DFT results

Crystal & Space group & Functional & Result \\
\hline
rocksalt MgS & - & HSE06 & unit cell volume 140.2 Å³; number of atoms in the cell 8 \\
monoclinic Nb3Gd12AsO28 & C2/m & r²SCAN & unit cell volume (88 atoms) 1184 Å³ \\
In2GaAlP4 & P3m1 & r²SCAN & unit cell volume 184.2 Å³; number of formula units Z 1 \\
tetragonal MoTaTi4Zr2Ge4 & I4mm & PBEsol & unit cell volume (Z = 2) 394.9 Å³ \\
monoclinic WAs4 & C2/c & r²SCAN & unit cell volume 396.4 Å³; number of atoms in the cell 20 \\
rhombohedral SnBeAs2 & R3m & PBEsol & unit cell volume (hexagonal axes, 12 atoms) 264.5 Å³ \\
monoclinic TcNaBr5 & C2/c & r2SCAN+rVV10 & unit cell volume (Z = 4) 798.0 Å³ \\
MgHf2Ir3 & P4/mmm & r²SCAN & unit cell volume (6 atoms) 99.92 Å³; volume per atom 16.65 Å³ \\
Y6Cu5Si7 & P-62m & PBEsol & unit cell volume (18 atoms) 327.4 Å³; volume per atom 18.19 Å³ \\
cubic Nb5Ta & F-43m & r2SCAN+SOC & unit cell volume (24 atoms) 446.8 Å³ \\
tetragonal NiCoCeAs2 & P4/nmm & PBEsol & unit cell volume (Z = 2) 156.0 Å³; volume per atom 15.60 Å³ \\
MgAl2H8 & C2/m & vdW-DF-cx & unit cell volume 205.3 Å³; number of formula units Z 2; volume per atom 9.330 Å³ \\
cubic TiNi4Ge3 & Im-3m & HSE06 & unit cell volume 199.2 Å³; number of atoms in the cell 16 \\
cubic Sn2LaNaO6 & Fm-3m & PBE & unit cell volume (40 atoms) 540.5 Å³; volume per atom 13.51 Å³ \\
tetragonal IrRuBaAs2 & I-4m2 & LDA & unit cell volume 205.6 Å³; number of atoms in the cell 10 \\
FeMoCl6 & R3 & r2SCAN+U+rVV10 & unit cell volume (hexagonal axes) 1065 Å³; number of formula units Z 6; volume per atom 22.18 Å³ \\
hexagonal Al4ThLa & P6/mmm & r²SCAN & unit cell volume 147.1 Å³; number of formula units Z 1 \\
orthorhombic In9Cu4Mg11 & Cmmm & r²SCAN & unit cell volume 977.8 Å³; number of atoms in the cell 48 \\
tetragonal NiFeCaSi2 & I-4m2 & r²SCAN & unit cell volume (Z = 2) 149.7 Å³ \\
Si3GeC4 & P-43m & LDA & unit cell volume 84.57 Å³; number of formula units Z 1 \\
tetragonal HfGe2 & P-4m2 & r²SCAN & unit cell volume 216.7 Å³; number of atoms in the cell 12; volume per atom 18.06 Å³ \\
rhombohedral B2PSb & R3m & PET-OMAD-S (machine-learned potential) & unit cell volume (hexagonal axes) 349.9 Å³; number of formula units Z 6; volume per atom 14.58 Å³ \\
Sr2Ag5Ga5 & Pmmm & r²SCAN & unit cell volume (12 atoms) 243.6 Å³ \\
cubic Fe21Mn2B6 & Fm-3m & r²SCAN & unit cell volume 1217 Å³; number of formula units Z 4; volume per atom 10.49 Å³ \\